DFT results

r²SCAN shifted to the HSE06 gap predicts that SrTb2O4 (space group Pnma) has a refractive index in the long-wavelength limit of 1.93, a high-frequency dielectric constant of 3.71, an optical constant n at 589 nm of 1.96, a birefringence Δn at long wavelengths of 0.037, a birefringence Δn at 589 nm of 0.040 and a reciprocal dispersive power of 44.